Within hybrid DFT (HSE06), rhombohedral Ba$_{3}$Ca$_{3}$Bi$_{2}$SbH$_{3}$ (R32, rhombohedral) (at a pressure of 8 GPa) is found to have a lowest optical phonon frequency at Γ (imaginary shown as negative) of 48.38 cm^-1. Within DFT (PBEsol), rock salt AlN (biaxial ε$_{∥}$ = -1%, (110) plane) is found to have a lowest optical phonon frequency at Γ (imaginary shown as negative) of 476.1 cm^-1, a ⟨ε$_{∞}$⟩ of 5.100, a directionally averaged lattice thermal conductivity κ$_{L}$ at 300 K of 91.81 W/(m K), a lattice thermal conductivity (κ$_{xx}$ + κ$_{yy}$ + κ$_{zz}$)/3 at 300 K with one isotope per element of 91.90 W/(m K) and a directionally averaged long-wavelength refractive index of 2.258. Experimentally, unstrained AlN (P63mc) has an electronic permittivity of 4.6 and a thermal conductivity of 285 W/(m K) (300 K). Experimentally, unstrained AlN (wurtzite, P63mc) has a refractive index of 2.15 (300 K, infrared). monoclinic SrYScTe$_{4}$ (P2/m, monoclinic) ((001)-plane biaxial strain: +2.4%, cell clamped out of plane) was studied in DFT (PBEsol), where its lowest optical phonon frequency at Γ (imaginary shown as negative) equals 45.85 cm^-1. Within MACE-MPA-0+D3(BJ) (machine-learned potential), K2PtAs2 (Cmcm) (on the lattice of K2PtP2) (remark: doubtful: it relaxed to a cell whose proportions differ from the given one's by over 8%) is found to have a lowest optical phonon frequency at Γ (imaginary shown as negative) of 56.01 cm^-1.